The (10-12) surface of MgRhTeO6 in P-31c (ending in 2 O over 2 O and RhTe) was studied in r²SCAN, where its shift of the outer O atoms toward the vacuum, relative to the slab midplane equals 0.04 Å.
RaGaSiH in P3m1 was studied in r²SCAN, where its dimensionless Fröhlich hole–LO-phonon coupling strength equals 0.43 and its dimensionless Fröhlich coupling strength for conduction electrons equals 0.35.
The point defect La(Sr) in SrSeO3 in P21/m (in the growth that favours it most) was studied in r2SCAN with HSE06 band edges, where its energy of formation for net charge +1 with the electron chemical potential at the VBM equals -2.31 eV, its energy of formation for net charge 0 with the electron chemical potential at the VBM equals 1.70 eV and its energy of formation for net charge -1 with the electron chemical potential at the VBM equals 4.85 eV.
Within r2SCAN+rVV10, 2H-CdI2 in P-3m1 is found to have an interlayer sliding barrier of 1.16 meV/Å^2 and a barrier height for layer gliding (at the higher-barrier gap where there are two) of 1.16 meV/Å^2.
Within r²SCAN, YCo2As2 in P4/nmm is found to have an Y 4d orbital occupancy per atom of 2.2, a Co 3d orbital occupancy per atom of 8.0, a DOS-weighted average of E − E_F over occupied Co 3d states of -1.81 eV, an As 4s orbital occupancy per atom of 1.5, a DOS-weighted average of E − E_F over occupied As 4s states of -12.15 eV and an As 4p orbital occupancy per atom of 3.7.
Y3MgO in Pm-3m was studied in r²SCAN, where its elastic shear modulus equals 52.6 GPa, its Young's modulus E equals 128 GPa, its lateral contraction ratio ν equals 0.21, its ρ equals 4.51 g cm⁻³, its bulk modulus of elasticity equals 73.9 GPa and its universal anisotropy factor A_U equals 0.12.
Within r²SCAN, the (100) surface of Li2PtIn in F-43m (ending in LiIn over LiPt and, on the other side, ending in LiPt over LiIn) is found to have a mean surface excess energy per unit area of 1.07 J/m² and a mean direction-averaged surface stress (tensile positive) of 1.0 N/m.
Within r²SCAN, Ba6Ag5Au in Cmmm is found to have an absorptive part of the interband relative permittivity at 3 eV of 8.2 and an absorptive part of the interband relative permittivity at 5 eV of 4.4.
Within r2SCAN+rVV10, monoclinic HgCdO2(11-1) covered by triclinic HZO(101) [baddeleyite (-101)] is found to have a separation work of 1.42 J/m², a smallest cross-interface atomic separation of 2.10 Å and an interface dipole of 0.92 eV.
Within r²SCAN, Pd8BiSb2 in P-1 is found to have a single-crystal elastic constant C11 of 188 GPa, a single-crystal elastic constant C12 of 127 GPa, a single-crystal elastic constant C13 of 116 GPa, a single-crystal elastic constant C22 of 162 GPa, a single-crystal elastic constant C23 of 122 GPa and a single-crystal elastic constant C33 of 208 GPa.
As measured, CaIn2S4 (Fd-3m) has a band gap of 1.98 eV. CaIn2S4 in P4122 was studied in r2SCAN + SOC, where its r2SCAN E_g w/ SOC equals 1.41 eV.
Within r²SCAN, Nb6AlTe in Pm-3 is found to have a SC gap of 4.5 meV, a relative width of the superconducting gap distribution of 36 %, a London penetration length of 110 nm, a SC coherence length (ξ) of 3.6 nm, a γ (with electron-phonon mass enhancement) of 72 mJ/(K² mol of formula units) and a density of states at the Fermi level for both spins of 1.53 per eV per atom.